Crystal  Space group  Case  Theory  Remark  Result
MgBaAs2  Fmm2  -  r2SCAN with spin–orbit coupling  The undoped crystal's own electrons and holes change the coefficient by 10 μV/K or more up to 10²⁰ per cm³ at 300 K, up to 10²¹ at 600 K and up to 10²¹ at 900 K, and the second set's often at heavier doping and lower temperature too. Those values, of which some even have their sign reversed, hang on the gap, and on giving electrons and holes the same relaxation time. r2SCAN usually makes a gap too narrow. HSE06 gives these bands a gap of 0.12 eV  Seebeck coefficient along a at zero doping and T = 300 K -61 μV K⁻¹; Seebeck coefficient along a at zero doping and T = 600 K -35 μV K⁻¹; Seebeck coefficient along a at zero doping and T = 900 K -27 μV K⁻¹; S_b (undoped, 300 K) 53 μV K⁻¹; S_b (undoped, 600 K) 115 μV K⁻¹; S_b (undoped, 900 K) 118 μV K⁻¹
Al4PtIr3Y2  P-4m2  -  DFT (r2SCAN)  -  elastic modulus c11 207 GPa; elastic modulus c12 114 GPa; elastic modulus c13 127 GPa; elastic modulus c33 206 GPa; elastic modulus c44 40.8 GPa; elastic modulus c66 59.4 GPa
magnesium oxide  -  boron incorporated on the magnesium sublattice (B_Mg)  r2SCAN with HSE06 band edges  -  (0/+) defect level above the top of the valence band 5.52 eV; (0/+) defect level below the bottom of the conduction band 1.02 eV; (−/0) defect level above the top of the valence band 6.27 eV
ordered TiS0.5SeTe0.5  P3m1  -  r2SCAN+rVV10  -  lowest ω_opt(Γ) (< 0 if imaginary) 23.06 cm⁻¹
CdPbF4  P4/mmm  -  HSE06+BSE  -  ground-state direct-exciton binding energy 0.598 eV; energy of the first bright exciton 4.533 eV; real part of the complex refractive index at 589 nm with excitonic effects 1.880
rubidium iron pyrophosphate  P21/c  -  r2SCAN+U  -  max. atomic-sphere spin moment m_s 4.07 μB; avg. spin splitting (VBM − 1 eV to VBM) 0.016 eV; splitting between spin-up and spin-down bands averaged over the bottom 1 eV of empty states 0.00 eV; energy change from the most favourable altermagnetic order to the most favourable competing order 0.0 meV per magnetic atom
La2ScZnO  P4/mmm  -  DFT (r2SCAN)  -  colour parameter L* 82; a* value -4; b* value 5; CIE 1976 a,b chroma 7
MgGa2SnN4  I-42m  (001) surface, ending in half a plane of Ga over 2 N  DFT (r2SCAN)  -  displacement of surface gallium atoms away from the middle of the slab -0.53 angstrom